First-principles data

4H-SiC, for T = 300 K | r2SCAN meta-GGA | cubic anharmonic force as a percentage of the harmonic force at classical thermal displacements 10 | percent of heat-carrying phonon scattering due to four-phonon processes 1 | percentage contribution of tunneling to thermal conductivity 0.00